Pnma NiGe(101)/P63/mmc InSe(0001) interface by r2SCAN+rVV10 with HSE06 band edges (remark: this method failed a lab check: a barrier's change between two metals on one substrate) => electron barrier 0.27 eV, hole barrier 0.85 eV
Ag3Sb/c-BN(001) by r2SCAN with HSE06 band edges (remark: this method failed its lab check) => electron barrier 3.33 eV, hole barrier 2.45 eV
Pt3Ga/Ge(100) by r2SCAN with HSE06 band edges (remark: this method failed its lab check) => electron barrier 0.55 eV, hole barrier 0.10 eV
ScRu/Cd2SeTe(110) by r2SCAN with HSE06 band edges (remark: this method failed its lab check) => electron barrier -0.27 eV, hole barrier 1.37 eV
amorphous Al0.7Sc0.3O1.5 on 4H-SiC by r2SCAN with hybrid band edges (remark: a learned potential made the glass; this method failed a lab check: barrier for electrons) => electron barrier 1.155 eV
P63/mmc Hf(0001)/Fm-3m Be2C(111) interface, lattice match 2 by r2SCAN+rVV10 with HSE06 band edges (remark: this method failed a lab check: a barrier's change between two metals on one substrate) => electron barrier 0.758 eV, hole barrier 1.15 eV
monolayer PdS2 on an AuIn2(111) electrode by r2SCAN+rVV10 with HSE06 band edges (remark: this method failed a lab check: a barrier's change between two contacts, against spectra) => electron barrier 0.469 eV, hole barrier 1.768 eV
I-4 Zr3Te(100)/F-43m ZnS(110) interface by r2SCAN+rVV10 with HSE06 band edges (remark: this method failed a lab check: a barrier's change between two metals on one substrate) => electron barrier 1.43 eV, hole barrier 1.98 eV
Im-3m Ta(110)/R-3m KTbS2(10-14) interface by r2SCAN+rVV10 with HSE06 band edges (remark: this method failed a lab check: a barrier's change between two metals on one substrate; 4f levels left out) => electron barrier 0.51 eV, hole barrier 2.63 eV
P63/mmc Mg(10-10)/P-3m1 SrMg2As2(10-11) interface by r2SCAN+rVV10 with HSE06 band edges (remark: this method failed a lab check: a barrier's change between two metals on one substrate) => electron barrier 0.59 eV, hole barrier 1.27 eV
Pm-3m NiAl(110)/R3m BaTiO3(11-20) interface, lattice match 2 by r2SCAN+rVV10 with HSE06 band edges (remark: this method failed a lab check: a barrier's change between two metals on one substrate) => electron barrier 0.247 eV, hole barrier 3.42 eV
monolayer PtSe2 on a MoSi2(110) electrode by r2SCAN+rVV10 with HSE06 band edges (remark: this method failed a lab check: a barrier's change between two contacts, against spectra) => electron barrier 0.834 eV, hole barrier 0.908 eV
Pm-3m PdCu3(111) on P63/mmc MoSe2(0001) by r2SCAN+rVV10 with HSE06 band edges (remark: this method failed a lab check: a barrier's change between two metals on one substrate) => electron barrier 0.56 eV, hole barrier 0.84 eV
AgZn on 4H-SiC(000-1) by r2SCAN with HSE06 band edges (remark: this method failed its lab check) => electron barrier 2.67 eV, hole barrier 0.47 eV
Fm-3m Au(111)/Pmc21 AlGaN2(010) [wurtzite (10-10)] interface by r2SCAN+rVV10 with HSE06 band edges (remark: this method failed a lab check: a barrier's change between two metals on one substrate) => electron barrier 2.28 eV, hole barrier 2.11 eV
P-3m1 Ti2O(0001)/P-3m1 CaMg2As2(0001) interface by r2SCAN+rVV10 with HSE06 band edges (remark: this method failed a lab check: a barrier's change between two metals on one substrate) => electron barrier 0.43 eV, hole barrier 1.42 eV
P6422 TaSi2(10-11)/R-3c GaF3(11-20) interface, lattice match 3 by r2SCAN+rVV10 with HSE06 band edges (remark: this method failed a lab check: a barrier's change between two metals on one substrate) => electron barrier 1.65 eV, hole barrier 6.11 eV
Au3In/6H-SiC(000-1) by r2SCAN with HSE06 band edges (remark: this method failed its lab check) => electron barrier 2.03 eV, hole barrier 0.88 eV
Pm-3m ScAl3(111)/P3121 GaPO4(0001) interface by r2SCAN+rVV10 with HSE06 band edges (remark: this method failed a lab check: a barrier's change between two metals on one substrate) => electron barrier 1.63 eV, hole barrier 5.09 eV
Fm-3m ThSe(100)/P4/nmm BaZrN2(001) interface by r2SCAN+rVV10 with HSE06 band edges (remark: this method failed a lab check: a barrier's change between two metals on one substrate) => electron barrier -0.53 eV, hole barrier 2.51 eV
P6/mmm LaCu2(10-11)/Pmc21 AlInN2(010) [wurtzite (10-10)] interface by r2SCAN+rVV10 with HSE06 band edges (remark: this method failed a lab check: a barrier's change between two metals on one substrate) => electron barrier 0.62 eV, hole barrier 1.89 eV
Rh/CdZnTe2(110) by r2SCAN with HSE06 band edges (remark: this method failed a lab check: a barrier's change between two contacts on one III–V crystal; this method failed a lab check: a barrier's change between two nitrides or other such compounds on Si or Ge) => electron barrier 0.61 eV, hole barrier 0.87 eV
Fm-3m Pt(111)/P63mc AlN(11-20) interface by r2SCAN+rVV10 with HSE06 band edges (remark: this method failed a lab check: a barrier's change between two metals on one substrate) => electron barrier 3.42 eV, hole barrier 2.23 eV; vs lab value: Pt on AlN: Schottky barrier for electrons 0.9 eV (film, 293 K, apparent barrier, ideality factor 5.5, inhomogeneous interface, 2 nm GaN cap, Si-doped, I-V)
P63/mmc Ru(10-11) on P63mc ZnO(10-10) by r2SCAN+rVV10 with HSE06 band edges (remark: this method failed a lab check: a barrier's change between two metals on one substrate) => electron barrier 0.133 eV, hole barrier 2.39 eV; vs lab value: Ru on ZnO: Schottky barrier for electrons 0.92 eV ((0001) face, organic clean, air exposed; ideality factor 1.0, I-V)